Calculated properties

Formula & Space group & Theory & Result \\
\hline
Rb2W2O7 & P21/c & Boltzmann equation in r2SCAN & ratio of coherence conductivity κ$_{c}$ to total lattice thermal conductivity κ$_{L}$ at 300 K (BTE with the r2SCAN functional) 12.86 %; lattice thermal conductivity anisotropy ratio κ$_{max}$/κ$_{min}$ at 300 K (BTE, r2SCAN) 5.74; κ$_{lat}$ along the lowest-conductivity axis (T = 300 K, BTE, r²SCAN) 0.67 W/(m K); average relative linewidth ⟨Γ/ω⟩ at 300 K from the r2SCAN phonon Boltzmann equation 3.11 %; direction-averaged lattice contribution to the thermal conductivity at 300 K from Boltzmann transport theory at the r2SCAN level 2.30 W/(m K); r²SCAN κ$_{l}$,avg at T = 300 K and grain size d = 20 nm 1.69 W/(m K) \\
TaTi$_{2}$W$_{3}$ & P4/mmm & PBEsol+DMFT & largest long-lived d-shell local moment in the paramagnetic state 0.144 μB; largest instantaneous d-shell magnetic moment 1.596 μB; mass enhancement factor 1.055 \\